Calculated properties

We ran r2SCAN+rVV10 on Ba2Bi2O2S3 [C2/m] and found that its average Bader charge of Ba is 1.54 e, its average Bader charge of Bi is 1.49 e, its average Bader charge of O is -1.30 e and its average Bader charge of S is -1.15 e.
We ran r2SCAN+rVV10 on W2MoSe2S4 [P3m1, #156] and found that its average Bader charge of W is 1.47 e, its average Bader charge of Mo is 1.02 e, its average Bader charge of Se is -0.51 e and its average Bader charge of S is -0.74 e.